| Formula | Symmetry | Method | Result |
|---|---|---|---|
| Ni5CuGa2 | Pbam | r²SCAN | cell volume 179.2 Å³; number of atoms in the cell 16; volume per atom 11.20 Å³ |
| Ca2Pb4Se3S3 | Pmmm | LAK | cell volume (12 atoms) 339.0 Å³ |